Formula	Method	Bulk modulus K [GPa]
half-Heusler LiCdAs	PBEsol	53
usovite-type Ba2CaCoV2F14	r2SCAN+U	67